First-principles data

[PBEsol+U] HfCrF6 [I4/mmm], AFM stacking of FM (101) layers (remark: doubtful: it includes the strain energy of another functional's geometry): energy referenced to the state obtained from a ferromagnetic (FM) initial guess = 0.04 meV per Cr atom